Simulation summary

According to r²SCAN, monoclinic praseodymium scandium borate has an elastic stiffness C11 of 176 GPa, an elastic stiffness C12 of 160 GPa, an elastic stiffness C13 of 121 GPa, an elastic stiffness C22 of 316 GPa, an elastic stiffness C23 of 107 GPa and an elastic stiffness C33 of 232 GPa.
According to HSE06, Pr2RhNpO8 (praseodymium rhodium neptunium oxide) (No. 2) (remark: 4f levels left out) has a calculated band gap of 1.63 eV.
At the r²SCAN level, Ba3AlAs3 (Pnma) shows a r2SCAN band gap before spin-orbit correction of 0.74 eV.
At the r²SCAN+U level, a (001)-oriented surface of MnTi2O4 (manganese titanium oxide) (No. 88) (terminated by Mn over 2 O and, on the other side, terminated by 2 O over 2 Ti) shows a mean surface energy γ of 1.27 J/m^2, a height of occupied surface states above the valence-band maximum (VBM) of 0.16 eV and an average tensile surface stress (τ11 + τ22)/2 of 0.6 N/m.
At the r²SCAN+U+rVV10 level, KMn2VCl8 (C2/m) shows a density of states effective mass for electrons of 9.8 mₑ, a CB effective density of states at 300 K of 7.7e+20 cm⁻³, an energy of the next same-spin conduction band above the lowest conduction band of 1.26 eV, a hole eff. mass of 6.4 mₑ, an effective hole mass for density of states calculations of 5.9 mₑ and an effective density of states at the valence band edge at 300 K of 3.6e+20 cm⁻³.
According to r²SCAN+rVV10 with HSE06 band edges, BN(100) (F-43m) grown on Ca3WO6(001) (P21/c) has a valence band step from Ca3WO6 to BN of 2.43 eV and a conduction band step from Ca3WO6 to BN of 3.60 eV.
According to HSE06, caesium hydride (CsH) (No. 63) has a calculated Eg^dir of 3.55 eV and a calculated band gap with SOC of 3.46 eV. In the lab, CsH (Fm-3m) shows a band gap of 4.4 eV (at zero pressure).
At the r²SCAN level, VFeCoGe (F-43m) shows a mass per unit volume of 8.49 g/cm^3, an energy relative to the most stable decomposition products of 112 meV per atom, a cohesive energy of 4.67 eV atom⁻¹ and a total density of states (TDOS) at EF of 0.30 per eV per atom.